Computed values

crystal	symmetry	system	method	remark	result
MnFe<sub>2</sub>TcO<sub>6</sub>	R3	(10-14) facet	r²SCAN+U	may be polar	surface formation energy 1.3 J m-2
LiGe<sub>2</sub>VO<sub>6</sub>	C2/c	(110) facet, on: cation, u: V 3.25	r²SCAN+U with 3.25 eV on V	-	adsorption energy of H<sub>2</sub>O at a cation site -1.03 eV; adsorption energy of NH<sub>3</sub> at a cation site -1.13 eV; adsorption energy difference (H<sub>2</sub>O minus NH<sub>3</sub>) at a metal or metalloid cation site 0.10 eV
CuB2S4O16	P-1	evaluated at temperature T = 300 K	r2SCAN	-	constant-volume volumetric heat capacity ρc_v 2.01 MJ/(m³ K)
Ti<sub>4</sub>GaN<sub>2</sub>	Cmcm	-	r2SCAN	-	absorption cross section per particle volume (C<sub>abs</sub>/V) for a small sphere immersed in water, 400 to 700 nm 15 μm²/μm³; absorption cross section per particle volume (C<sub>abs</sub>/V) for a small sphere immersed in water, 700 to 1350 nm 5.6 μm²/μm³
vanadium ditelluride	P6<sub>3</sub>/mmc	-	r²SCAN+rVV10	-	electron occupation of the 3d subshell per vanadium atom 3.9; normalized first moment of the occupied V 3d projected density of states about E<sub>F</sub> -1.80 eV; electron occupation of the 5s subshell per tellurium atom 1.9; normalized first moment of the occupied Te 5s projected density of states about E<sub>F</sub> -11.25 eV; electron occupation of the 5p subshell per tellurium atom 4.3; normalized first moment of the occupied Te 5p projected density of states about E<sub>F</sub> -2.90 eV
RuIrPdPt	P4mm	-	r2SCAN	-	bulk modulus B 279 GPa
TiTa<sub>4</sub>C<sub>5</sub>	R-3m	-	r2SCAN	-	modulus of rigidity 228 GPa; Young's modulus 552 GPa
Ba<sub>6</sub>Au<sub>2</sub>In	Immm	-	r2SCAN	-	E<sub>form</sub> -0.5 eV/atom
Sr<sub>2</sub>Mg<sub>2</sub>Zn<sub>15</sub>	R-3m	-	r2SCAN	-	interband imaginary permittivity ε″ at 3 eV 11; interband imaginary permittivity ε″ at 5 eV 3.2
ScCoRhSi<sub>2</sub>	I-4m2	-	r2SCAN	-	ρ<sub>calc</sub> 6.042 g/cm³; average nearest-neighbour interatomic distance 2.433 Å; lattice parameter a 3.858 Å; c 9.710 Å; mean bond length between the Co site and its 4 nearest neighbours 2.299 Å
Mg<sub>2</sub>Mo<sub>3</sub>O<sub>8</sub>	P6<sub>3</sub>mc	oxygen interstitial (O<sub>i</sub>)	r²SCAN with HSE06 band edges	further charges may be stable	transition level ε(0/-) measured from the VBM 1.18 eV; transition level ε(0/-) measured down from the CBM 0.72 eV; transition level ε(-/2-) measured from the VBM 1.59 eV; transition level ε(-/2-) measured down from the CBM 0.31 eV
TbPt2Sn	P63/mmc	-	r2SCAN	-	modulus of rigidity 53.3 GPa; Young's modulus 142 GPa; Poisson ratio 0.33; ρ<sub>calc</sub> 13.7 g/cm³; K 140 GPa; elastic anisotropy (universal index) 0.09
Lu<sub>3</sub>Pt	Pnma	-	r2SCAN	-	magnetization M 0.1 μB/atom
RuSbO4	P21/c	at 600 K	r2SCAN	-	Λ<sub>median</sub> of heat-carrying phonons 43 nm; median group velocity of heat-carrying phonons 3.9 km s⁻¹; median heat-carrier lifetime 9.9 ps
TaZn2Al	P4/mmm	-	r2SCAN	-	R at λ = 450 nm 50 %; R at λ = 550 nm 48 %; R at λ = 633 nm 46 %; R at λ = 650 nm 45 %
Cs<sub>2</sub>MoI<sub>3</sub>Br<sub>3</sub>	P-3m1	-2% biaxial strain in the (0001) plane	r2SCAN	-	mean density of states in a window of roughly ±0.4 eV centred on E<sub>F</sub> 0.484 states/eV per atom; spin polarisation in the vicinity of the Fermi level 75.60 %; maximum local spin moment 1.928 Bohr magnetons; E(ε) − E(0) 3.895 meV per atom; mean in-plane stress σ<sub>∥</sub> (positive = tensile) -0.753 GPa
YZrNb<sub>2</sub>Ge<sub>2</sub>	P4mm	-	PBEsol	-	intraband plasma frequency ω<sub>p</sub> (isotropic average) 3.630 eV; Drude plasma frequency for light polarized in the basal plane 3.831 eV; bare c-axis plasma frequency ω<sub>p</sub>,c 3.190 eV; orientation-averaged ρλ product 15.10 10⁻¹⁶ Ω m²; ρ<sub>0λ</sub> within the basal plane 13.56 10⁻¹⁶ Ω m²; out-of-plane (c-axis) ρλ product 19.50 10⁻¹⁶ Ω m²
Br6K2RbV	R3	-	r²SCAN+U+rVV10	-	average volume per atom 35 Å³/atom
YGa<sub>2</sub>Si<sub>2</sub>	P-3m1	-	PET-OMat-S (machine-learned potential)	-	minimum optical phonon frequency ω<sub>min</sub> at the Γ point (imaginary modes negative) 96.97 cm⁻¹
Cu2ZnCdGa2S6	P1	-	HSE06	-	average volume per atom 20 Å³/atom
KSbS2	C2/c	-	r²SCAN and r²SCAN+rVV10	-	ε<sub>∞</sub> 5.31; ionic dielectric constant 10.0; real part of the refractive index 2.31; birefringence δ 0.707; normal-incidence reflectivity from ε<sub>∞</sub> 0.156; electronic polarisability 16.1 Å³ per formula unit
TlIn<sub>4</sub>I<sub>5</sub>	R-3m	-	r²SCAN+rVV10	-	in-plane (ab) electron effective mass 0.29 m0; m<sub>e</sub>*[001] 0.30 m0
Y<sub>4</sub>HfZrN<sub>6</sub>	C2/m	-	PBEsol	-	minimum optical phonon frequency ω<sub>min</sub> at the Γ point (imaginary modes negative) 126.9 cm⁻¹
Ti<sub>6</sub>Al<sub>2</sub>O	P-3m1	(0001) facet, 9.3 Å film	vdW-DF-C09	-	E<sub>vac</sub> − E<sub>F</sub> 4.2 eV